Simulation summary

monoclinic ScWCu2C (No. 12)
functional: PET-MAD, harmonic, at constant volume, on a structure that the potential relaxed and DFT didn't
harmonic heat capacity at 298 K by a learned potential: 107.0 J/(mol K)

Hf2PNS (P3m1)
functional: PET-MAD, harmonic, at constant volume, on a structure that the potential relaxed and DFT didn't
harmonic heat capacity at 298 K by a learned potential: 105.0 J/(mol K)

tetragonal RuO(NO3)2 (No. 100)
functional: PET-OMat, harmonic, at constant volume, on a structure that the potential relaxed and DFT didn't
harmonic heat capacity at 298 K by a learned potential: 154 J/(mol K)

triclinic LaNiInRuO6 (No. 2)
functional: PET-OMat, harmonic, at constant volume, on a structure that the potential relaxed and DFT didn't
harmonic heat capacity at 298 K by a learned potential: 204 J/(mol K)

rhombohedral NiHf2GeTe5 (No. 166)
functional: PET-OMat, harmonic, at constant volume, on a structure that the potential relaxed and DFT didn't
harmonic heat capacity at 298 K by a learned potential: 217.8 J/(mol K)

hexagonal Hf4B2BiS (No. 187)
functional: a learned potential, harmonic, at constant volume, without any electrons' part, on a structure that the potential relaxed and DFT didn't
harmonic heat capacity at 298 K by a learned potential: 169.6 J/(mol K)

orthorhombic Zr23IrN12 (No. 25)
functional: a learned potential, harmonic, at constant volume, without any electrons' part, on a structure that the potential relaxed and DFT didn't
harmonic heat capacity at 298 K by a learned potential: 745 J/(mol K)

orthorhombic TlAuSe (No. 51)
functional: a learned potential, harmonic, at constant volume, on a structure that the potential relaxed and DFT didn't
harmonic heat capacity at 298 K by a learned potential: 72.9 J/(mol K)